First-principles data

Q: What does AM05 give for AlRhF6 (space group No. 148)?
A: The unit cell volume (hexagonal axes) is 267.8 Å³, the number of formula units Z is 3 and the volume per atom is 11.16 Å³.

Q: What does PBEsol give for La2Y3LuO9 (space group No. 156)?
A: The conventional cell volume (Z = 1) is 210.5 Å³ and the volume per atom is 14.04 Å³.

Task: estimate the LDA result for TiPdCuIn (space group No. 216).
Answer: unit-cell volume 240.3 Å³ and number of atoms in the cell 16

Task: estimate the r²SCAN result for monoclinic sodium antimony disulfide.
Answer: cell volume V (16 atoms) 389.8 Å³

Task: estimate the r²SCAN result for HfIn (space group P4/mmm).
Answer: volume of the conventional unit cell (2 atoms) 42.68 Å³

Task: estimate the r2SCAN+U result for La2NiFeO6 (space group P21/c).
Answer: volume of the conventional unit cell (20 atoms) 236.6 Å³ and volume per atom 11.83 Å³

Q: What does SCAN give for Be4CdPo5 (space group No. 82)?
A: The cell volume V is 539.2 Å³, the number of formula units Z is 2 and the volume per atom is 26.96 Å³.

Q: What does r2SCAN+U give for LaMnHfO5 (space group No. 7)?
A: The unit cell volume (32 atoms) is 417.3 Å³ and the volume per atom is 13.04 Å³.